First-principles data

triclinic Bi11Ni7CoZrEr10 (P1, no. 1)
functional: r²SCAN+rVV10
signed distance to the hull of all other phases (positive above): 32 meV atom⁻¹

triclinic Nb3K2SbO11 (P-1, no. 2)
functional: DFT (r2SCAN)
signed distance to the hull of all other phases (positive above): 0 meV atom⁻¹